Simulation summary

With r2SCAN+rVV10, we obtain for cubic Au3Nd3Sb4 (I-43d, #220) a rms displacement along one axis at 0 K (Nd) of 0.036 Å, a rms displacement along one axis at 0 K (Au) of 0.035 Å and a rms displacement along one axis at 0 K (Sb) of 0.036 Å.
Calculations on BaCuMgF7 (P21/c) with DFT-r2SCAN yield a rms displacement along one axis at 0 K (Ba) of 0.038 Å, a rms displacement along one axis at 0 K (Cu) of 0.038 Å, a rms displacement along one axis at 0 K (Mg) of 0.051 Å and a rms displacement along one axis at 0 K (F) of 0.062 Å.
With DFT-r2SCAN, we obtain for triclinic BaBi6O20P4 (P-1, #2) a rms displacement along one axis at 0 K (Ba) of 0.037 Å, a rms displacement along one axis at 0 K (Bi) of 0.034 Å, a rms displacement along one axis at 0 K (P) of 0.042 Å and a rms displacement along one axis at 0 K (O) of 0.062 Å.
Calculations on tetragonal CoGaO4Rh (P4122, #91) with r2SCAN+U yield a rms displacement along one axis at 0 K (Co) of 0.040 Å, a rms displacement along one axis at 0 K (Ga) of 0.035 Å, a rms displacement along one axis at 0 K (Rh) of 0.029 Å and a rms displacement along one axis at 0 K (O) of 0.050 Å.
Calculations on cubic AlMnPtTi (F-43m, #216) with DFT-r2SCAN yield a rms displacement along one axis at 0 K (Ti) of 0.038 Å, a rms displacement along one axis at 0 K (Mn) of 0.037 Å, a rms displacement along one axis at 0 K (Pt) of 0.027 Å and a rms displacement along one axis at 0 K (Al) of 0.046 Å.
Calculations on monoclinic Er3LaS6 (P21/m, #11) with DFT-r2SCAN yield a rms displacement along one axis at 0 K (La) of 0.035 Å, a rms displacement along one axis at 0 K (Er) of 0.034 Å and a rms displacement along one axis at 0 K (S) of 0.050 Å.
Calculations on orthorhombic NdO3Ti (Pnma, #62) with r2SCAN+U yield a rms displacement along one axis at 0 K (Nd) of 0.033 Å, a rms displacement along one axis at 0 K (Ti) of 0.037 Å and a rms displacement along one axis at 0 K (O) of 0.057 Å.
Calculations on Li2Sr6Cr2ON8 (P-1) with DFT-r2SCAN yield a rms displacement along one axis at 0 K (Li) of 0.078 Å, a rms displacement along one axis at 0 K (Sr) of 0.041 Å, a rms displacement along one axis at 0 K (Cr) of 0.036 Å, a rms displacement along one axis at 0 K (O) of 0.068 Å and a rms displacement along one axis at 0 K (N) of 0.059 Å.
With DFT-r2SCAN, we obtain for orthorhombic NbPt2 (Immm, #71) a rms displacement along one axis at 0 K (Nb) of 0.033 Å and a rms displacement along one axis at 0 K (Pt) of 0.028 Å.
With DFT-r2SCAN, we obtain for GdSF (P4/nmm) a rms displacement along one axis at 0 K (Gd) of 0.032 Å, a rms displacement along one axis at 0 K (S) of 0.048 Å and a rms displacement along one axis at 0 K (F) of 0.060 Å.
Calculations on NiGa2O4 (Imma) with r2SCAN+U yield a rms displacement along one axis at 0 K (Ni) of 0.037 Å, a rms displacement along one axis at 0 K (Ga) of 0.035 Å and a rms displacement along one axis at 0 K (O) of 0.050 Å.
Calculations on orthorhombic magnesium oxide (Ibam, #72) with DFT-r2SCAN yield a rms displacement along one axis at 0 K (Mg) of 0.048 Å and a rms displacement along one axis at 0 K (O) of 0.052 Å.
Calculations on tetragonal BLaNNi (P4/nmm, #129) with DFT-r2SCAN yield a rms displacement along one axis at 0 K (La) of 0.032 Å, a rms displacement along one axis at 0 K (Ni) of 0.041 Å, a rms displacement along one axis at 0 K (B) of 0.062 Å and a rms displacement along one axis at 0 K (N) of 0.058 Å.
With r2SCAN+U, we obtain for γ-sodium ferrite a rms displacement along one axis at 0 K (Na) of 0.069 Å, a rms displacement along one axis at 0 K (Fe) of 0.042 Å and a rms displacement along one axis at 0 K (O) of 0.062 Å.
With DFT-r2SCAN, we obtain for orthorhombic F8LaSr2 (Immm, #71) a rms displacement along one axis at 0 K (Sr) of 0.041 Å, a rms displacement along one axis at 0 K (La) of 0.036 Å and a rms displacement along one axis at 0 K (F) of 0.067 Å.
Calculations on half-Heusler AsIrZr with DFT-r2SCAN yield a rms displacement along one axis at 0 K (Zr) of 0.032 Å, a rms displacement along one axis at 0 K (Ir) of 0.029 Å and a rms displacement along one axis at 0 K (As) of 0.037 Å.